Hf1 O6 V2 (P4₂/mnm) by r2SCAN+U → conventional cell volume (Z = 2) 192.8 Å³
Br1 I2 Pd1 (C2/m) by r2SCAN+rVV10 → unit cell volume (16 atoms) 473.4 Å³
C1 Mg2 N4 V3 (R-3m) by r²SCAN → cell volume (hexagonal axes, 30 atoms) 273.3 Å³
Ca1 O6 Ti8 (P2/m) by r²SCAN → cell volume V (15 atoms) 192.6 Å³
Ca5 Ni2 Sb1 (I4/mcm) by GGA-PBEsol → conventional cell volume (Z = 4) 833.6 Å³
Al1 Au1 Cd1 Se4 (R3m) by GGA-PBEsol → unit cell volume (hexagonal axes) 514.9 Å³, number of formula units Z 3, volume per atom 24.52 Å³
Ag₂ZnAlF₇ weberite by r²SCAN → volume of the unit cell 555.3 Å³, number of atoms in the cell 44
C2 Mn2 Pr1 (Fddd) by GGA-PBE → conventional cell volume (Z = 8) 488.4 Å³
Al9 Ni2 Pt3 Ti1 (R3) by EAM (force field) → volume of the conventional unit cell (hexagonal axes, 45 atoms) 746.8 Å³
Ba1 O1 Sr1 Te1 (P4/nmm) by r²SCAN → volume of the unit cell (Z = 2) 238.4 Å³, volume per atom 29.80 Å³
Sr12Si3GeO4 (Pm) by GGA-PBEsol → volume of the conventional unit cell (20 atoms) 501.9 Å³
MgAl3(NO2)F12 (R-3m) by r2SCAN+rVV10 → unit cell volume (hexagonal axes) 719.3 Å³, number of atoms in the cell 57, volume per atom 12.62 Å³
Li1 Lu1 S1 Se1 (R-3m) by r²SCAN → volume of the unit cell (hexagonal axes, 24 atoms) 510.3 Å³
Mo3 Nb2 Ta1 (P4mm) by PET-OMat-S (machine-learned potential) → conventional cell volume 101.6 Å³, number of atoms in the cell 6, volume per atom 16.93 Å³
Al1 Au1 Ti1 (F-43m) by GGA-PBEsol → volume of the conventional unit cell 219.9 Å³, number of formula units Z 4, volume per atom 18.33 Å³
Ba2NbVO6 (I4/mmm) by r2SCAN+U → volume of the conventional unit cell (Z = 2) 265.8 Å³, volume per atom 13.29 Å³
spinel Y₂CdSe₄ by GGA-PBEsol → unit cell volume (56 atoms) 1569 Å³, volume per atom 28.02 Å³
Lu2 Pb1 Pd2 (P4/mbm) by GGA-PBEsol → unit cell volume (Z = 2) 208.6 Å³
bismuth indate (BiInO₃) (P-3) by vdW-DF3-opt2 → unit cell volume 427.2 Å³, number of atoms in the cell 30
UPtAl (P-62m) by MACE-MPA-0 (machine-learned potential) → unit cell volume (Z = 3) 175.6 Å³
Al1 Ga1 In1 P3 (P3m1) by AM05 → cell volume (Z = 1) 132.0 Å³
B8 Hf5 Tl2 (P-6m2) by r²SCAN → unit-cell volume (30 atoms) 382.5 Å³, volume per atom 12.75 Å³
ZrOS (R-3m) by r2SCAN+D4 → volume of the conventional unit cell (hexagonal axes, 18 atoms) 305.8 Å³
Ir3 La1 Rh2 (Cmmm) by GGA-PBEsol → unit cell volume (12 atoms) 206.6 Å³, volume per atom 17.22 Å³
Al1 Ge1 Sc1 (Cmcm) by r2SCAN-L → unit-cell volume (12 atoms) 213.7 Å³
nickel monoxide (NiO) (P6₃/mmc) by GGA-PBEsol → unit cell volume (4 atoms) 40.01 Å³
Ba6PtAg (P-31c) by r²SCAN → volume of the conventional unit cell (Z = 2) 849.8 Å³, volume per atom 53.11 Å³
Ba2AgRuO6 (Pmmn) by r²SCAN → unit cell volume (20 atoms) 285.4 Å³, volume per atom 14.27 Å³
Cr3 Mo1 Ti2 V10 (Pmmm) by r²SCAN → cell volume 213.9 Å³, number of atoms in the cell 16
AuO2 (P42/mnm) by PBE+D3(BJ) → volume of the unit cell (Z = 2) 72.45 Å³, volume per atom 12.08 Å³
Hf3S2Se2Te2 (C2) by HSE06+D3 → unit-cell volume 486.1 Å³, number of formula units Z 2
Be5 Pd1 (F-43m) by CHGNet 0.3.0 (machine-learned potential) → unit-cell volume 217.0 Å³, number of formula units Z 4, volume per atom 9.041 Å³